## rhombohedral lanthanum rhodium silicide La2Rh3Si (R-3m)
DFT-r2SCAN results
ε′(633 nm): 1.9
imaginary permittivity ε″ at 633 nm: 22

## orthorhombic Ta-Nb-Pd compound Ta5Nb6Pd (Immm)
DFT-r2SCAN results
ε′(633 nm): -8.6
imaginary permittivity ε″ at 633 nm: 24

## orthorhombic vanadium molybdenum boride VMo2B2 (Cmmm)
DFT-r2SCAN results
ε′(633 nm): 0.32
imaginary permittivity ε″ at 633 nm: 23

## tetragonal La-Au-Ga-Sn compound La2Au4Ga3Sn (P-4m2)
DFT-r2SCAN results
ε′(633 nm): -6.5
imaginary permittivity ε″ at 633 nm: 19

## orthorhombic lanthanum ruthenium carbide LaRuC2 (Amm2)
DFT-r2SCAN results
ε′(633 nm): 5.2
imaginary permittivity ε″ at 633 nm: 16

## cubic Zn-Ga compound Zn3Ga (Pm-3m)
DFT-r2SCAN results
ε′(633 nm): -27
imaginary permittivity ε″ at 633 nm: 15

## tetragonal scandium magnesium niobium carbide Sc2MgNbC (P4/mmm)
DFT-r2SCAN results
ε′(633 nm): 2.1
imaginary permittivity ε″ at 633 nm: 16

## tetragonal titanium bismuth phosphide Ti4Bi2P (I4/mcm)
DFT-r2SCAN results
ε′(633 nm): 1.0
imaginary permittivity ε″ at 633 nm: 22

## monoclinic Ca-Pt-Al-Sn compound Ca2Pt2AlSn3 (Cm)
DFT-r2SCAN results
ε′(633 nm): 2.7
imaginary permittivity ε″ at 633 nm: 20

## orthorhombic scandium zirconium nitride ScZr2N3 (Immm)
DFT-r2SCAN results
ε′(633 nm): -8.7
imaginary permittivity ε″ at 633 nm: 1.5

## tetragonal Mg-Ti-Pt compound Mg2TiPt9 (P4/mmm)
DFT-r2SCAN results
ε′(633 nm): -0.12
imaginary permittivity ε″ at 633 nm: 47

## ZrZn12 (I4/mmm)
DFT-r2SCAN results
ε′(633 nm): 8.6
imaginary permittivity ε″ at 633 nm: 26

## monoclinic Sc-Pd-Pt compound Sc4PdPt5 (C2/m)
DFT-r2SCAN results
ε′(633 nm): 2.0
imaginary permittivity ε″ at 633 nm: 20

## tetragonal strontium iridium silicide SrIr4Si2 (P4_2/mnm)
DFT-r2SCAN results
ε′(633 nm): 9.3
imaginary permittivity ε″ at 633 nm: 21

## ZrNiAl (P-62m)
DFT-r2SCAN results
ε′(633 nm): 0.07
imaginary permittivity ε″ at 633 nm: 29

## tetragonal Mo-Fe-Ni compound MoFeNi6 (P4/mmm)
DFT-r2SCAN results
ε′(633 nm): -10
imaginary permittivity ε″ at 633 nm: 43

## trigonal Ag-Ga-Al compound Ag3GaAl6 (P-3m1)
DFT-r2SCAN results
ε′(633 nm): -35
imaginary permittivity ε″ at 633 nm: 28

## orthorhombic strontium calcium copper antimonide SrCaCuSb2 (Cmc2_1)
r2SCAN+rVV10 results
ε′(633 nm): 6.5
imaginary permittivity ε″ at 633 nm: 3.1

## La2Pd5Al3 (Ibam)
DFT-r2SCAN results
ε′(633 nm): -6.8
imaginary permittivity ε″ at 633 nm: 16

## orthorhombic Sc-Ag-Zn compound Sc3Ag2Zn9 (Immm)
DFT-r2SCAN results
ε′(633 nm): -11
imaginary permittivity ε″ at 633 nm: 19

## monoclinic potassium tin iodide KSn2I6 (C2/m)
r2SCAN+rVV10 results
ε′(633 nm): 3.3
imaginary permittivity ε″ at 633 nm: 0.97

## monoclinic Mo-Ga compound MoGa3 (C2/m)
DFT-r2SCAN results
ε′(633 nm): 23
imaginary permittivity ε″ at 633 nm: 21

## tetragonal La-Sc-In compound LaSc2In3 (P4/mmm)
DFT-r2SCAN results
ε′(633 nm): -2.1
imaginary permittivity ε″ at 633 nm: 20

## orthorhombic V-Co-Rh compound V2Co3Rh3 (Pmmm)
DFT-r2SCAN results
ε′(633 nm): -3.4
imaginary permittivity ε″ at 633 nm: 47